Computed values

Formula	Space group	Method	Colour parameter L*	a* value	CIELAB b*	Chroma in the CIE L*a*b* colour space
Hf2ZrRu	P4/mmm	r²SCAN	78	2	2	3